First-principles data

Q: What does r2SCAN meta-GGA give for AlV14N15 (R-3m, No. 166)?
A: The total magnetization per formula unit is 0.00 Bohr magnetons.

Q: What does DFT (PBEsol) give for MgNi8 (I4/mmm, No. 139)?
A: The net magnetic moment is 3.78 μB/formula unit.

Task: estimate the HSE06 hybrid DFT result for TiCu3Ag5 (Imm2) (remark: another spin order may be lower).
Answer: total magnetic moment 1.78 μB per formula unit

Q: What does r2SCAN+U give for CuMg30TiO32 (P4/mmm, No. 123)?
A: The total spin moment is 1.00 μB/formula unit.